Calculated properties

formula & space group & theory & result \\
\hline
RuBiYO$_6$ & P-31c & r2SCAN & avg. Bader charge (Y) 2.25 e; avg. Bader charge (Bi) 2.18 e; avg. Bader charge (Ru) 2.16 e; avg. Bader charge (O) -1.10 e \\
Sn$_2$In$_3$IrCa$_3$ & P-62m & r2SCAN & avg. Bader charge (Ca) 1.36 e; avg. Bader charge (Ir) -1.63 e; avg. Bader charge (In) 0.05 e; avg. Bader charge (Sn) -1.31 e \\
Rh$_2$O$_2$F$_3$ & C2/c & r2SCAN & avg. Bader charge (Rh) 1.71 e; avg. Bader charge (O) -0.81 e; avg. Bader charge (F) -0.60 e \\
SrRhPtGe2 & I-4m2 & r2SCAN & avg. Bader charge (Sr) 1.41 e; avg. Bader charge (Rh) -0.49 e; avg. Bader charge (Pt) -0.93 e; avg. Bader charge (Ge) 0.00 e \\